Computed values

Within r²SCAN+U, Ba3CoO5 [I4/mcm] is found to have a largest on-site spin moment (sphere-integrated) of 2.95 μ_B.
BaCuP2O7 [P-1] was studied in DFT (r2SCAN), where its largest on-site spin moment (sphere-integrated) equals 0.72 μ_B.
Co2F6Fe [P42/mnm] was studied in r²SCAN+U, where its largest on-site spin moment (sphere-integrated) equals 3.46 μ_B, its mean spin splitting ⟨ΔE_s⟩ of the filled bands (topmost 1 eV) equals 0.011 eV, its average spin splitting in the lowest 1 eV of unoccupied states equals 0.010 eV and its energy change from the most favourable altermagnetic order to the most favourable competing order equals 2.4 meV per magnetic atom.
Within DFT (r2SCAN), Nb6Mo3Fe [P21/m] is found to have a largest on-site spin moment (sphere-integrated) of 2.22 μ_B.
Within DFT (r2SCAN), Ge3La2MnNi4 [P-4m2] is found to have a largest on-site spin moment (sphere-integrated) of 3.73 μ_B.
B3Mn4 [Pnma] was studied in DFT (r2SCAN), where its largest on-site spin moment (sphere-integrated) equals 2.66 μ_B and its energy change from the most favourable altermagnetic order to the most favourable competing order equals -34 meV per magnetic atom.
Gd2H2I3Cl [P3m1] was studied in r²SCAN+rVV10, where its largest on-site spin moment (sphere-integrated) equals 6.88 μ_B.
Within r²SCAN+U, FeMgO14P4V [P1] is found to have a largest on-site spin moment (sphere-integrated) of 4.00 μ_B.
Within r²SCAN+rVV10, ZnMnAl4Se8 [P-4] is found to have a largest on-site spin moment (sphere-integrated) of 4.27 μ_B.
NpS6Tl3Y2 [C2/m] was studied in r²SCAN+rVV10, where its largest on-site spin moment (sphere-integrated) equals 3.59 μ_B.
C8H4CuN2O4 [Pnma] was studied in r²SCAN+rVV10, where its largest on-site spin moment (sphere-integrated) equals 0.59 μ_B and its energy change from the most favourable altermagnetic order to the most favourable competing order equals -1.2 meV per magnetic atom.
K2Na4Co2O5 [P42/mnm] was studied in r²SCAN+U, where its largest on-site spin moment (sphere-integrated) equals 2.32 μ_B and its energy change from the most favourable altermagnetic order to the most favourable competing order equals -67 meV per magnetic atom.